MACE-MPA-0 (machine-learned potential) gives RhCoP (F-43m) a longitudinal speed of sound in a polycrystal of 6.359 km/s, a transverse speed of sound in a polycrystal of 3.176 km/s and an elastic Debye temperature of 454.0 K.

r²SCAN gives half-Heusler ScPdBi a longitudinal speed of sound in a polycrystal of 4.142 km/s, a transverse speed of sound in a polycrystal of 2.156 km/s and an elastic Debye temperature of 253.8 K.